r2SCAN+U gives monoclinic NiV₂O₆ (nickel metavanadate) in C2/c, #15 (temp. 300 K) a κ_L of 3.3 W/(m K), a lattice thermal conductivity without isotope scattering of 3.3 W/(m K), a lattice thermal conductivity including grain-boundary scattering (100 nm grains) of 2.8 W/(m K), a lattice thermal diffusivity (D_lat) of 1.4 mm²/s, a volumetric heat capacity at constant volume of 2.30 MJ/(m³ K) and a heat-capacity-weighted phonon–phonon linewidth in per cent of frequency of 2.9.

HSE06 predicts that Hg3ZnSTe3 in R3m has an atomic volume of 31.2 Å^3/atom.

r2SCAN+rVV10 with HSE06 band edges gives a N-on-Se substitution in monoclinic PdGeSeS₂ in C2/m, #12 a free-to-bound emission linewidth at 300 K (hole capture in charge state -1) of 0.35 eV.

r²SCAN predicts that Y2Zn3Ge in Fmmm has a ρλ figure of merit along the worst transport axis of 25.3 ×10⁻¹⁶ Ω m².

r²SCAN predicts that hexagonal Mo₃KS₃ in P6₃/m, #176 has an Im ε_inter at ħω = 0.5 eV of 0.00, an Im ε_inter at ħω = 0.75 eV of 0.00, an Im ε_inter at ħω = 1 eV of 0.00, an Im ε_inter at ħω = 1.25 eV of 0.03, an Im ε_inter at ħω = 1.5 eV of 1.2 and an Im ε_inter at ħω = 2 eV of 3.2.

HSE06 predicts that tetragonal VK₂Cl₄F in P4/mmm, #123 has a theoretical E_g^dir of 3.21 eV.

r²SCAN predicts that hexagonal Hf₃Y in P6₃/mmc, #194 has an avg. Im ε_inter for λ from 800 to 2500 nm of 37.

r²SCAN gives tetragonal CuMnLaSi₂ in I4̄m2, #119 a principal EFG component V_zz at the La site of 2.77 ×10²¹ V/m², an electric field gradient asymmetry η at the lanthanum nucleus of 0.00, a magnitude of the La quadrupole coupling constant of 13.8 MHz, a frequency of the uppermost La NQR line of 2.96 MHz, a principal EFG component V_zz at the Mn site of -2.14 ×10²¹ V/m² and an electric field gradient asymmetry η at the manganese nucleus of 0.00.